At the DFT-PBEsol level, tetragonal CuMnAs in P4/nmm shows a current-weighted average electron MFP ⟨ℓ⟩ at room temperature of 9.2 nm and an absolute value of the transport spin polarization of 0.0 %. According to DFT-PBEsol, Co2CrAl in Fm-3m has a current-weighted average electron MFP ⟨ℓ⟩ at room temperature of 1.8 nm and a current polarization (j_maj − j_min)/(j_maj + j_min) of 100 %.